compound & symmetry & theory & computed band-gap energy [eV] \\
\hline
Fe₂O₄B warwickite & No. 14 & r2SCAN+U & 0.9 \\